First-principles data

[PBEsol+DMFT] Cr3Si-type Ti3Pt, under 4.5 GPa pressure: largest paramagnetic-state d-shell local moment at long times = 0.185 μB, largest instantaneous d-shell moment m_inst = 1.641 μB, quasiparticle mass enhancement = 1.200
[r2SCAN] Ca2Rh2Ge (Fdd2): bulk elastic modulus = 73 GPa
[r2SCAN] MgSO4 (Pnma): calculated Eg (direct) = 6.69 eV
[r2SCAN+rVV10] Th(100) deposited on Ba2Bi2O5(011) (remark: this method failed a lab check: work of separation): W_sep = 2.44 J m⁻²
[r2SCAN] Ca2LaAlN (P4/mmm): first-neighbor distance r(Ca–N) = 2.46 Å, first-neighbor distance r(La–N) = 2.52 Å, first-neighbor distance r(La–Al) = 3.48 Å
[SOGGA11] TaMoNiAl (F-43m): V/N = 15 A^3/atom
[r2SCAN] BaIrAgIn2 (P4/mmm): interband ε2 averaged over 800–2500 nm = 5.2
[HSE06] SrPt3P (I4mm): heat of formation = -0.9 eV per atom
[r2SCAN+rVV10] Bi2O2Te(103) deposited on CsICl2(12-32): W_sep = 0.268 J m⁻², minimum interfacial distance = 3.17 Å, interfacial dipole = 0.824 eV
[r2SCAN] PdCuAg (I4mm): second-order elastic constant C11 = 184 GPa, second-order elastic constant C12 = 108 GPa, second-order elastic constant C13 = 139 GPa, second-order elastic constant C33 = 155 GPa, second-order elastic constant C44 = 82.6 GPa, second-order elastic constant C66 = 57.6 GPa
[HSE06] HfZr2 (P6/mmm): calculated band gap = 0.0 eV; vs experimental value: HfZr2 (phase not stated): band gap 0 eV (a metal, no gap)
[r2SCAN] Ca2HfSnN4 (P2/m), at T = 600 K: lattice contribution to the thermal conductivity = 4.1 W/mK, isotopically pure κph = 4.1 W/mK, lattice thermal conductivity including grain-boundary scattering (100 nm grains) = 3.2 W/mK, thermal diffusivity of the lattice = 1.4 mm²/s, volumetric heat capacity at constant volume = 2.98 MJ/(m³ K), heat-capacity-weighted anharmonic phonon linewidth as a percentage of frequency = 5.6
[r2SCAN with HSE06's shift] a-(Al2O3)0.6(B2O3)0.139(SiO2)0.261 (remark: a learned potential made the glass): calculated Tauc optical gap = 6.185 eV, n (λ = 633 nm) = 1.609
[HSE06] a-La40O60 (at.%), lanthanum-site chromium, site-averaged (remark: this method missed its lab check; a learned potential made the glass): vertical trap level above the valence band edge for q = +3 → +2 = 2.01 eV, Ec − E_vert(+3→+2) = 2.75 eV, vertical trap level above the valence band edge for q = +2 → +1 = 2.66 eV, Ec − E_vert(+2→+1) = 2.10 eV, vertical trap level above the valence band edge for q = +1 → +2 = 0.21 eV, Ec − E_vert(+1→+2) = 4.55 eV
[LDA] Sc2RhZn (P4/mmm): near-Fermi-level density of states (DOS, window half-width ≈ 0.2 eV) = 0.642 states/eV per atom
[r2SCAN + spin-orbit coupling] Ag2HgSnSe2S2 (C2) (remark: The undoped crystal's own electrons and holes change the coefficient by 10 μV/K or more up to 10¹⁸ per cm³ at 300 K, up to 10¹⁹ at 600 K and up to 10²⁰ at 900 K, and the second set's often at heavier doping and lower temperature too. Those values, of which some even have their sign reversed, hang on the gap, and on giving electrons and holes the same relaxation time. r2SCAN usually makes a gap too narrow. HSE06 gives these bands a gap of 0.74 eV): Seebeck coefficient S of the undoped material in its most conductive direction at room temperature = -286 uV/K, Seebeck coefficient S of the undoped material in its most conductive direction at 600 K = -135 uV/K, Seebeck coefficient S of the undoped material in its most conductive direction at 900 K = -92 uV/K, intrinsic Seebeck coefficient along the second most conductive axis at room temperature = -275 uV/K, intrinsic Seebeck coefficient along the second most conductive axis at 600 K = -130 uV/K, intrinsic Seebeck coefficient along the second most conductive axis at 900 K = -90 uV/K
[r2SCAN+rVV10] a-(Al2O3)0.504(SiO2)0.406(ZrO2)0.09 (remark: a learned potential made the glass): harmonic specific heat at 100 K = 0.223 J g⁻¹ K⁻¹, harmonic specific heat at 150 K = 0.383 J g⁻¹ K⁻¹, harmonic specific heat at 200 K = 0.523 J g⁻¹ K⁻¹, harmonic specific heat at 250 K = 0.638 J g⁻¹ K⁻¹, harmonic specific heat at room temperature = 0.731 J g⁻¹ K⁻¹, harmonic specific heat at 400 K = 0.862 J g⁻¹ K⁻¹
[r2SCAN+U] K2AgFeF6 (R-3): first-neighbor distance r(Fe–F) = 1.94 Å, first-neighbor distance r(Ag–F) = 2.40 Å, first-neighbor distance r(K–F) = 2.67 Å
[r2SCAN+rVV10] Sn2GeTe3 (Immm): V/N = 30 A^3/atom
[r2SCAN+U] Mn2VO4 (Cm): number of electrons in occupied 3d states per Mn atom = 5.1, centre of gravity of the occupied Mn 3d states with respect to the top of the valence band = -3.74 eV, number of electrons in occupied 3d states per V atom = 3.1, centre of gravity of the occupied V 3d states with respect to the top of the valence band = -2.83 eV, number of electrons in occupied 2p states per O atom = 5.1, centre of gravity of the occupied O 2p states with respect to the top of the valence band = -4.71 eV
[r2SCAN] Ru8CoRhNi6 (Cm): magnetic moment = 0.1 Bohr magnetons per atom
[r2SCAN] CuIrS2 (P21/m): second-order elastic constant C11 = 166 GPa, second-order elastic constant C12 = 56.9 GPa, second-order elastic constant C13 = 69.2 GPa, second-order elastic constant C22 = 166 GPa, second-order elastic constant C23 = 70.5 GPa, second-order elastic constant C33 = 263 GPa
[r2SCAN] Sc5Pd2 (C2/c): density = 4.76 g/cc, energy relative to competing phases = 60 meV atom⁻¹, crystal binding energy relative to isolated atoms = 4.56 eV per atom, Fermi-level density of states = 1.30 per eV per atom
[r2SCAN shifted to the HSE06 gap] NaScB2O5 (P21/c): refractive index (589 nm, 4° from c) = 1.64, refractive index at 589 nm nearly normal to the bc plane = 1.69, refractive index along the b axis at 589 nm = 1.72